Computed values

Mg3Pt2Ge3 (Cmcm) by DFT (r2SCAN) → occupation n_5d per Pt atom 9.1, EF-referenced center of mass of the occupied Pt 5d partial DOS -4.20 eV, occupation n_4s per Ge atom 1.6, EF-referenced center of mass of the occupied Ge 4s partial DOS -9.10 eV, occupation n_4p per Ge atom 3.4, EF-referenced center of mass of the occupied Ge 4p partial DOS -3.73 eV
zirconium gallium nitride (Zr₂GaN) (P6₃/mmc) by DFT (PBEsol) → density of states within about 0.4 eV of the Fermi energy 0.355 states/eV per atom